First-principles data

* LaAg2BS4 in I-42m: r2SCAN magnetic moment 0.00 μB per formula unit
* HgNi2Hf2 in Cmmm, #65: r2SCAN magnetic moment 0.00 μB per formula unit
* SmPmF6 in P321, #150: r2SCAN (remark: 4f moments left out) magnetic moment 0.00 μB per formula unit
* BiAgCs2F11 in P1, #1: r²SCAN+rVV10 (remark: the magnetic order is undecided) magnetic moment 1.00 μB per formula unit
* CoCr2O4 in F-43m: PBE (remark: another spin order may be lower) magnetic moment 6.00 μB per formula unit
* ZnTi3Hf2B8 in R-3m, #166: r2SCAN magnetic moment 0.00 μB per formula unit
* MnNiGa3 in P3m1: r2SCAN magnetic moment 3.30 μB per formula unit
* MnLaRbS3 in Cmcm, #63: r²SCAN+rVV10 magnetic moment 0.00 μB per formula unit